* Ge3Si3N8 (space group Imm2): LDA unit cell volume 250.6 Å³, number of atoms in the cell 28
* CsHgBiF6 (space group P3): r²SCAN unit cell volume (9 atoms) 142.9 Å³
* Hf3Si3N8 (space group P-6, No. 174): GGA-PBEsol unit cell volume (Z = 1) 188.9 Å³, volume per atom 13.50 Å³
* Ta2NbW8 (space group C2/m, No. 12): MACE-MPA-0 (machine-learned potential) unit cell volume 365.0 Å³, number of formula units Z 2, volume per atom 16.59 Å³
* HfZrTi2O8 (space group P2, No. 3): PET-MAD-S 1.6 (machine-learned potential) unit cell volume 153.4 Å³, number of formula units Z 1, volume per atom 12.78 Å³
* NiAgCu2 (space group P4mm, No. 99): vdW-DF2 (remark: doubtful: it relaxed to a cell whose proportions differ from the given one's by over 8%) unit cell volume (Z = 1) 57.12 Å³, volume per atom 14.28 Å³
* HfNiGa (space group Pnma, No. 62): r²SCAN unit cell volume (12 atoms) 183.2 Å³
* LiTaO3 (space group Pnma, No. 62): SevenNet-0 (machine-learned potential) unit cell volume 218.6 Å³, number of formula units Z 4
* SrPd2Si2 (space group P4/nmm, No. 129): MS-B86bl unit cell volume (Z = 2) 186.0 Å³, volume per atom 18.60 Å³
* CoC4N2H4Br2 (space group Cmmm): rVV10 unit cell volume (Z = 2) 314.6 Å³
* La3O3(O2)2 (space group Cm, No. 8): r²SCAN unit cell volume (Z = 2) 321.0 Å³
* Ga2TiO5 (space group C2/c): PET-MAD-S 1.6 (machine-learned potential) unit cell volume (32 atoms) 324.0 Å³
* KCdP3 (space group P212121, No. 19): r²SCAN unit cell volume 480.6 Å³, number of atoms in the cell 20
* chalcopyrite CdGeP2 (space group I-42d, No. 122): r²SCAN+rVV10 unit cell volume (16 atoms) 355.4 Å³
* Ti2RuAl (space group P4/mmm, No. 123): r²SCAN unit cell volume 60.53 Å³, number of atoms in the cell 4
* Ta2MoAu (space group Fm-3m, No. 225): EAM (force field) unit cell volume (Z = 4) 287.5 Å³, volume per atom 17.97 Å³